DFT results

DFT-r2SCAN gives Ba3H2As4O14 [C2/c, No. 15] a ρ_calc of 4.48 g/cc, an energy relative to competing phases of 9 meV/atom and a cohesive energy (E_coh) of 4.67 eV/atom.
DFT-r2SCAN predicts that Hf3Hg2N2 [R-3m] has a ρ_calc of 14.50 g/cc, a cohesive energy (E_coh) of 5.33 eV/atom and a density of states at the Fermi level of 0.426 per eV per atom.
DFT-r2SCAN predicts that Zn2GeS4 [I-42m] has a ρ_calc of 3.70 g/cc, an energy relative to competing phases of 7 meV/atom and a cohesive energy (E_coh) of 3.37 eV/atom.
DFT-r2SCAN predicts that Ag2ScAlO4 [R-3m, No. 166] has a ρ_calc of 5.881 g/cc, a mean NN distance of 2.041 angstrom, an a-axis lattice constant of 3.041 angstrom, a unit cell dimension c of 74.37 angstrom and a mean bond length between the Ag site and its 2 nearest neighbours of 2.092 angstrom.
DFT-r2SCAN gives LaCuHgAu [C2/m, No. 12] (2:2 superlattice) a ρ_calc of 11.02 g/cc, a mean NN distance of 2.841 angstrom, an a-axis lattice constant of 11.66 angstrom, a cell length b of 6.784 angstrom, a unit cell dimension c of 9.150 angstrom and a ∠(a, c) of the conventional cell of 90.66 degrees.
r2SCAN+rVV10 gives a-Si0.63Al0.15Sr0.12Li0.1Ox (remark: a learned potential made the glass) a density d of 2.60 g/cc.
r2SCAN+rVV10 gives K2ZrCl4F2 [C2/m, No. 12] a ρ_calc of 2.69 g/cc.
r2SCAN+rVV10 predicts that amorphous Ge39As22Te39 (remark: a learned potential made the glass) has a density d of 5.33 g/cc.
DFT-r2SCAN gives LiTa3O8 [C2/c] a ρ_calc of 8.18 g/cc, an energy relative to competing phases of -10 meV/atom and a cohesive energy (E_coh) of 7.02 eV/atom.
r2SCAN+rVV10 gives CsTa8Si8N20 [P-6m2] a ρ_calc of 7.43 g/cc, an energy relative to competing phases of 32 meV/atom, a cohesive energy (E_coh) of 6.78 eV/atom and a density of states at the Fermi level of 0.18 per eV per atom.
DFT-r2SCAN gives Cu2In2Se3S [C2, No. 5] a ρ_calc of 5.49 g/cc, an energy relative to competing phases of 2 meV/atom and a cohesive energy (E_coh) of 3.47 eV/atom.
DFT-r2SCAN gives Fe0.68Ta0.16P0.09Cu0.07 metallic glass (remark: a learned potential made the glass; some cells are partly ordered) a density d of 9.63 g/cc.
DFT-r2SCAN predicts that TiTa3Se6 [P6_322, No. 182] has a ρ_calc of 8.60 g/cc.
DFT-r2SCAN gives CdZn2BiSb [P3m1, No. 156] (1:1 superlattice) a ρ_calc of 7.610 g/cc, a mean NN distance of 2.806 angstrom, an a-axis lattice constant of 4.356 angstrom, a unit cell dimension c of 7.620 angstrom, an average bond length from Bi to its 7 closest atoms of 2.968 angstrom and an average bond length from Sb to its 7 closest atoms of 2.876 angstrom.
DFT-r2SCAN gives orthorhombic Sc2W3O12 a ρ_calc of 4.43 g/cc, an energy relative to competing phases of -8 meV/atom and a cohesive energy (E_coh) of 6.68 eV/atom. Measurements on Sc2W3O12 (Pbcn) find a density of 4440 kg/m³.
DFT-r2SCAN predicts that Au5Pt3 [P4/mmm] has a ρ_calc of 19.64 g/cc, a mean NN distance of 2.850 angstrom, an a-axis lattice constant of 2.851 angstrom, a unit cell dimension c of 16.33 angstrom and a mean bond length between the Au site and its 12 nearest neighbours of 2.871 angstrom.
DFT-r2SCAN gives W6RuC7 [P-6, No. 174] a ρ_calc of 14.81 g/cc, an energy relative to competing phases of 77 meV/atom, a cohesive energy (E_coh) of 7.75 eV/atom and a density of states at the Fermi level of 0.26 per eV per atom.
DFT-r2SCAN predicts that CaAg [Cmcm] has a ρ_calc of 4.58 g/cc, an energy relative to competing phases of -31 meV/atom, a cohesive energy (E_coh) of 2.78 eV/atom and a density of states at the Fermi level of 0.62 per eV per atom.
DFT-r2SCAN gives MnGaAl [Amm2, No. 38] a ρ_calc of 5.16 g/cc, an energy relative to competing phases of 59 meV/atom, a cohesive energy (E_coh) of 3.39 eV/atom and a density of states at the Fermi level of 0.43 per eV per atom.
DFT-PBEsol predicts that Ta4RuCo [I422, No. 97] has a ρ_calc of 15.33 g/cc, a mean NN distance of 2.603 angstrom, an a-axis lattice constant of 6.137 angstrom, a unit cell dimension c of 5.084 angstrom and a mean bond length between the Ru site and its 10 nearest neighbours of 2.615 angstrom.
DFT-r2SCAN predicts that Sr3Nb4O8Te [P2_1/m, No. 11] has a ρ_calc of 5.90 g/cc, an energy relative to competing phases of 34 meV/atom and a cohesive energy (E_coh) of 6.26 eV/atom.
r2SCAN+rVV10 gives RbAgHfTe3 [P2_1/m, No. 11] a ρ_calc of 6.56 g/cc, an energy relative to competing phases of -15 meV/atom and a cohesive energy (E_coh) of 3.93 eV/atom.
DFT-r2SCAN gives W0.59Mo0.31B0.1 metallic glass (remark: a learned potential made the glass) a volumetric mass density of 15.101 g/cc, a mean coordination number ⟨r⟩ of 12.5, an average distance between bonded atoms of 2.818 angstrom and a per-atom formation energy of 0.299 eV/atom.
r2SCAN+rVV10 gives In3BiSe [P2_1/m, No. 11] a ρ_calc of 7.01 g/cc, an energy relative to competing phases of 61 meV/atom, a cohesive energy (E_coh) of 2.85 eV/atom and a density of states at the Fermi level of 0.01 per eV per atom.